Simulation summary

Compound, Symmetry, Functional, Plasma frequency [eV], Rms Fermi velocity [×10⁵ m/s], Resistivity times mean free path [×10⁻¹⁶ Ω m²], Lowest plasma frequency [eV], Highest plasma frequency [eV], Resistivity times mean free path along best axis [×10⁻¹⁶ Ω m²]
Hf2Ir3Pt3, Pmmm, r²SCAN, 4.86, 5.34, 12.0, 4.29, 5.31, 10.0
CaZn4Ga3, P4/mmm, r²SCAN, 5.96, 9.27, 13.4, 5.07, 6.36, 11.9
La5Pd2Pt5, C2/m, r²SCAN, 2.92, 3.63, 22.8, 2.64, 3.14, 20.6
Nb2PdCu, P4/mmm, r²SCAN, 6.36, 6.18, 7.95, 5.43, 6.78, 6.73